First-principles data

- Bi₆O₁₅P₂Zn (space group C2, #5), Bi on the Zn site (Bi_Zn), in the growth regime where the defect forms most readily: r2SCAN with HSE06 band edges (remark: further charges may be stable) formation energy E_f of the defect with charge +3 for a Fermi level at the top of the valence band -4.04 eV, formation energy E_f of the defect with charge +2 for a Fermi level at the top of the valence band -2.75 eV, formation energy E_f of the defect with charge +1 for a Fermi level at the top of the valence band -1.95 eV
- CaS₄Y₂ (space group Pnma, #62), Y on the Ca site (Y_Ca), in the growth regime where the defect forms most readily: r2SCAN with HSE06 band edges (remark: further charges may be stable) formation energy E_f of the defect with charge +1 for a Fermi level at the top of the valence band -2.46 eV, formation energy E_f of the defect with charge 0 for a Fermi level at the top of the valence band -0.02 eV
- Zr(PO4)F (space group C2/c), O on F's site, in the growth that favours it most: r2SCAN with HSE06 band edges (remark: further charges may be stable) formation energy E_f of the defect with charge 0 for a Fermi level at the top of the valence band 1.69 eV, formation energy E_f of the defect with charge -1 for a Fermi level at the top of the valence band 3.19 eV
- pyrite-type CdS2 (space group Pa-3), Cl on S's site, in the growth that favours it most: r2SCAN with HSE06 band edges (remark: further charges may be stable) formation energy E_f of the defect with charge +1 for a Fermi level at the top of the valence band 1.22 eV, formation energy E_f of the defect with charge 0 for a Fermi level at the top of the valence band 1.16 eV, formation energy E_f of the defect with charge -1 for a Fermi level at the top of the valence band 1.74 eV
- NaO₈PrSe₂ (space group P1̄, #2), substitutional Mg on the Na site (Mg_Na), in equilibrium with the host's decomposition products: r2SCAN with HSE06 band edges formation energy E_f of the defect with charge +1 for a Fermi level at the top of the valence band -1.70 eV, formation energy E_f of the defect with charge 0 for a Fermi level at the top of the valence band 2.07 eV, formation energy E_f of the defect with charge -1 for a Fermi level at the top of the valence band 5.38 eV
- CaGeLi₂O₄ (space group I4̄2m, #121), Li vacancy (V_Li), in the growth regime where the defect forms most readily: r2SCAN with HSE06 band edges (remark: further charges may be stable) formation energy E_f of the defect with charge +1 for a Fermi level at the top of the valence band 2.20 eV, formation energy E_f of the defect with charge 0 for a Fermi level at the top of the valence band 1.97 eV, formation energy E_f of the defect with charge -1 for a Fermi level at the top of the valence band 3.49 eV
- Cl₆PtRb₂ (space group Fm3̄m, #225), substitutional Ni on the Pt site (Ni_Pt), in the growth regime where the defect forms most readily: r2SCAN+rVV10 with HSE06 band edges (remark: further charges may be stable) formation energy E_f of the defect with charge 0 for a Fermi level at the top of the valence band 1.75 eV, formation energy E_f of the defect with charge -1 for a Fermi level at the top of the valence band 3.93 eV, formation energy E_f of the defect with charge -2 for a Fermi level at the top of the valence band 7.02 eV
- P₂Se₆Sn₂ (space group P2₁/c, #14), substitutional Cl on the Se site (Cl_Se), 4e site at (0.1, 0.19, 0.94), most favorable growth conditions for the defect: r2SCAN+rVV10 with HSE06 band edges (remark: further charges may be stable) formation energy E_f of the defect with charge +1 for a Fermi level at the top of the valence band -0.14 eV, formation energy E_f of the defect with charge -1 for a Fermi level at the top of the valence band 1.73 eV
- orthorhombic CaO₃Ti (space group Pnma, #62), Ti on the Ca site (Ti_Ca), in the growth regime where the defect forms most readily: r2SCAN with HSE06 band edges (remark: further charges may be stable; By its imaginary polar vibration the perfect crystal would distort at 0 K, and these numbers are for the undistorted form) formation energy E_f of the defect with charge +2 for a Fermi level at the top of the valence band -6.19 eV, formation energy E_f of the defect with charge +1 for a Fermi level at the top of the valence band -2.79 eV
- Mg₂Na₁₄Te₉ (space group P3̄, #147), substitutional Co on the Mg site (Co_Mg), in the growth regime where the defect forms most readily: r2SCAN+rVV10 with HSE06 band edges formation energy E_f of the defect with charge +2 for a Fermi level at the top of the valence band 0.66 eV, formation energy E_f of the defect with charge +1 for a Fermi level at the top of the valence band 0.35 eV, formation energy E_f of the defect with charge 0 for a Fermi level at the top of the valence band 0.71 eV, formation energy E_f of the defect with charge -1 for a Fermi level at the top of the valence band 3.27 eV
- triclinic O₃W, substitutional Cl on the O site (Cl_O), 2i site, fractional coordinates 0.22, 0.03, 1.01, growth regime where this defect forms most readily: r2SCAN with HSE06 band edges (remark: further charges may be stable) formation energy E_f of the defect with charge +1 for a Fermi level at the top of the valence band -1.65 eV
- AsCuGa₂Se₂ (space group I4̄m2, #119), Cu vacancy (V_Cu), in the growth regime where the defect forms most readily: r2SCAN with HSE06 band edges formation energy E_f of the defect with charge 0 for a Fermi level at the top of the valence band 0.58 eV, formation energy E_f of the defect with charge -1 for a Fermi level at the top of the valence band 0.63 eV
- 2H-Se₂W, substitutional P on the Se site (P_Se), in the growth regime where the defect forms most readily: r2SCAN+rVV10 with HSE06 band edges formation energy E_f of the defect with charge 0 for a Fermi level at the top of the valence band 1.20 eV, formation energy E_f of the defect with charge -1 for a Fermi level at the top of the valence band 1.29 eV
- GeSb2Te4 (space group R3m), N on Te's site, site 3a at 0 0 0.44, in the growth that favours it most: r2SCAN+rVV10 with HSE06 band edges formation energy E_f of the defect with charge 0 for a Fermi level at the top of the valence band 2.71 eV, formation energy E_f of the defect with charge -1 for a Fermi level at the top of the valence band 2.71 eV
- ordered MgSe₀.₅S₀.₅ (space group P3m1, #156), substitutional F on the S site (F_S), in the growth regime where the defect forms most readily: r2SCAN with HSE06 band edges formation energy E_f of the defect with charge +1 for a Fermi level at the top of the valence band -1.15 eV, formation energy E_f of the defect with charge 0 for a Fermi level at the top of the valence band 1.87 eV, formation energy E_f of the defect with charge -1 for a Fermi level at the top of the valence band 5.27 eV
- rhombohedral F₃Ga, substitutional Sn on the Ga site (Sn_Ga), in the growth regime where the defect forms most readily: r2SCAN with HSE06 band edges formation energy E_f of the defect with charge +1 for a Fermi level at the top of the valence band -4.84 eV, formation energy E_f of the defect with charge 0 for a Fermi level at the top of the valence band 1.61 eV, formation energy E_f of the defect with charge -1 for a Fermi level at the top of the valence band 8.20 eV
- CuLaSe₂ (space group P2₁/c, #14), La on the Cu site (La_Cu), in the growth regime where the defect forms most readily: r2SCAN with HSE06 band edges formation energy E_f of the defect with charge +2 for a Fermi level at the top of the valence band 1.82 eV, formation energy E_f of the defect with charge +1 for a Fermi level at the top of the valence band 3.15 eV, formation energy E_f of the defect with charge 0 for a Fermi level at the top of the valence band 4.77 eV
- Be₂N₃P (space group Cmc2₁, #36), substitutional Si on the N site (Si_N), 4a position (0, 0.35, 0.86), optimal growth conditions for forming this defect: r2SCAN with HSE06 band edges (remark: further charges may be stable) formation energy E_f of the defect with charge +2 for a Fermi level at the top of the valence band 3.63 eV, formation energy E_f of the defect with charge +1 for a Fermi level at the top of the valence band 5.92 eV, formation energy E_f of the defect with charge 0 for a Fermi level at the top of the valence band 8.37 eV, formation energy E_f of the defect with charge -1 for a Fermi level at the top of the valence band 12.13 eV
- scheelite-type LuO₄V (space group I4₁/a, #88), substitutional Cr on the Lu site (Cr_Lu), in the growth regime where the defect forms most readily: r2SCAN with HSE06 band edges formation energy E_f of the defect with charge -3 for a Fermi level at the top of the valence band 12.78 eV
- O₈W₂Zr (space group P2₁3, #198), H interstitial defect (Hᵢ), in the growth regime where the defect forms most readily: r2SCAN with HSE06 band edges formation energy E_f of the defect with charge +1 for a Fermi level at the top of the valence band -2.69 eV, formation energy E_f of the defect with charge 0 for a Fermi level at the top of the valence band 1.41 eV, formation energy E_f of the defect with charge -1 for a Fermi level at the top of the valence band 5.65 eV
- rock salt SeSr, substitutional O on the Se site (O_Se), in the growth regime where the defect forms most readily: r2SCAN+rVV10 with HSE06 band edges formation energy E_f of the defect with charge +2 for a Fermi level at the top of the valence band 1.66 eV, formation energy E_f of the defect with charge 0 for a Fermi level at the top of the valence band 1.38 eV
- IrP₂ (space group P2₁/c, #14), H interstitial defect (Hᵢ), in the growth regime where the defect forms most readily: r2SCAN with HSE06 band edges (remark: further charges may be stable) formation energy E_f of the defect with charge +1 for a Fermi level at the top of the valence band 1.21 eV, formation energy E_f of the defect with charge 0 for a Fermi level at the top of the valence band 2.29 eV, formation energy E_f of the defect with charge -1 for a Fermi level at the top of the valence band 3.34 eV
- K4GeSe4 (space group P-43n), interstitial H, in the growth that favours it most: r2SCAN+rVV10 with HSE06 band edges formation energy E_f of the defect with charge +1 for a Fermi level at the top of the valence band 0.08 eV, formation energy E_f of the defect with charge 0 for a Fermi level at the top of the valence band 2.14 eV, formation energy E_f of the defect with charge -1 for a Fermi level at the top of the valence band 4.48 eV
- S₃Sr₂Zn (space group Pnma, #62), substitutional Pm on the Sr site (Pm_Sr), Wyckoff 4c, x = 0.08, y = 0.25, z = 0.21, in the chemical potential limit that most favors the defect: r2SCAN with HSE06 band edges (remark: further charges may be stable) formation energy E_f of the defect with charge +1 for a Fermi level at the top of the valence band -2.10 eV
- Al₂B₂CaO₇ (space group R3̄c, #167), H interstitial defect (Hᵢ), in the growth regime where the defect forms most readily: r2SCAN with HSE06 band edges formation energy E_f of the defect with charge +1 for a Fermi level at the top of the valence band -2.34 eV, formation energy E_f of the defect with charge -1 for a Fermi level at the top of the valence band 5.71 eV
- rutile O₂Sn, substitutional Cu on the Sn site (Cu_Sn), in the growth regime where the defect forms most readily: r2SCAN with HSE06 band edges formation energy E_f of the defect with charge -1 for a Fermi level at the top of the valence band 4.27 eV, formation energy E_f of the defect with charge -2 for a Fermi level at the top of the valence band 7.23 eV
- MgO₆Ta₂ (space group P4₂/mnm, #136), substitutional Li on the Mg site (Li_Mg), in the growth regime where the defect forms most readily: r2SCAN with HSE06 band edges (remark: further charges may be stable) formation energy E_f of the defect with charge -1 for a Fermi level at the top of the valence band 2.46 eV
- ordered Hf₀.₇₅Ti₀.₂₅O₂ (space group I4̄2m, #121), substitutional Cl on the O site (Cl_O), 8i site, fractional coordinates 0.22, 0.22, 0.41, growth regime where this defect forms most readily: r2SCAN with HSE06 band edges (remark: further charges may be stable) formation energy E_f of the defect with charge +1 for a Fermi level at the top of the valence band -1.66 eV, formation energy E_f of the defect with charge 0 for a Fermi level at the top of the valence band 2.63 eV
- AlCa₃P₃ (space group Pnma, #62), Al vacancy (V_Al), in the growth regime where the defect forms most readily: r2SCAN with HSE06 band edges (remark: further charges may be stable) formation energy E_f of the defect with charge -3 for a Fermi level at the top of the valence band 4.70 eV
- Al₂Ca₂O₅ (space group Fmmm, #69), H interstitial defect (Hᵢ), in the growth regime where the defect forms most readily: r2SCAN with HSE06 band edges formation energy E_f of the defect with charge +1 for a Fermi level at the top of the valence band -1.06 eV, formation energy E_f of the defect with charge -1 for a Fermi level at the top of the valence band 4.79 eV
- ordered In₀.₂₅Al₀.₇₅N (space group Cm, #8), H interstitial defect (Hᵢ), in the growth regime where the defect forms most readily: r2SCAN with HSE06 band edges formation energy E_f of the defect with charge +1 for a Fermi level at the top of the valence band -0.30 eV, formation energy E_f of the defect with charge -1 for a Fermi level at the top of the valence band 4.97 eV
- Cu2HgSiTe3Se (space group Cm), Se vacancy, in the growth that favours it most: r2SCAN+rVV10 with HSE06 band edges formation energy E_f of the defect with charge 0 for a Fermi level at the top of the valence band 1.57 eV, formation energy E_f of the defect with charge -2 for a Fermi level at the top of the valence band 2.83 eV